First-principles data

We ran GGA-PBEsol on monoclinic CsGdSeS (space group P2/c) (superlattice period 2 + 2) and found that its hole eff. mass (directional harmonic avg.) is 0.456 m0, its G_VRH is 23.55 GPa, its modulus of elasticity (Hill average) is 59.03 GPa, its highest spin magnetic moment among all atomic sites is 6.926 Bohr magnetons, its Poisson's ratio (Voigt–Reuss–Hill average) is 0.254 and its longitudinal acoustic velocity (polycrystalline average) is 3.599 km s⁻¹.
When cubic Na6Au7Cd16 (space group Fm-3m) is calculated with r²SCAN, the EFG V_zz (Na) is 0.86 ×10²¹ V/m², the η_Q(Na) is 0.00, the Na NQCC (absolute value) is 2.17 MHz and the highest Na NQR frequency is 1.09 MHz.
We ran r²SCAN on trigonal Ca2CuIn (space group P-3m1) and found that its mass density is 4.25 g/cm^3, its energy relative to the most stable decomposition products is 58 meV/atom, its E_coh per atom is 2.93 eV atom⁻¹ and its density of states at the Fermi energy is 0.64 per eV per atom.
We ran r2SCAN+rVV10 with HSE06 band edges on Na replacing W in tungstenite (WS2) (space group P63/mmc) (remark: further charges may be stable) and found that its acceptor ionization energy (0/−) is 0.26 eV, its (−/2−) defect level above the top of the valence band is 0.97 eV, its (−/2−) defect level below the bottom of the conduction band is 0.61 eV, its (2−/3−) defect level above the top of the valence band is 1.53 eV and its (2−/3−) defect level below the bottom of the conduction band is 0.04 eV.
We ran r²SCAN on the Mössbauer hyperfine parameters of 121Sb in rhombohedral Pd3CuSb8 (space group R-3) and found that its mean isomer shift δ with respect to InSb is -1.38 mm/s.
We ran r2SCAN+rVV10 with HSE06 band edges on antisite Te on the Bi sublattice in monoclinic LaBi3Te6 (space group P21/m) (on the 2e position, fractional coordinates 0.96, 0.25, 0.7) and found that its zero-phonon transition energy for hole capture by the q = 0 defect is 0.58 eV, its Franck–Condon relaxation energy on hole trapping by the 0 charge state is 0.24 eV, its avg. phonon energy (h⁺ capture at q = 0) is 11 meV, its lower limit of the Huang-Rhys parameter for hole capture at q = 0 is 21.5, its classical activation barrier to radiationless hole capture at a centre of charge 0 is 0.13 eV and its emission maximum assuming radiative hole capture by a center of charge 0 is 0.35 eV.
We ran r²SCAN on rhombohedral YPdCu2Ga4 (space group R-3m) and found that its intensity reflection coefficient at 450 nm is 52 %, its intensity reflection coefficient at 550 nm is 53 %, its intensity reflection coefficient at 633 nm is 52 % and its intensity reflection coefficient at 650 nm is 52 %.
We ran HSE06 on rhombohedral ZrMo6S8 (space group R-3) and found that its calculated energy gap is 0.6 eV.